Calculated properties

[DFT (PBEsol)] hexagonal Ni2Ti (10-10) surface [P63/mmc], 12.2 Å film: density of states within about 0.2 eV of the Fermi level = 1.358 states/eV per atom